Computed values

## Zr2Si [No. 140]
G0W0 from r2SCAN results
G0W0/r2SCAN relative band narrowing at EF: 3 %
occupied bandwidth from G₀W₀ on top of r²SCAN: 10.16 eV
G0W0 quasiparticle weight at the Fermi level (r2SCAN starting point): 0.70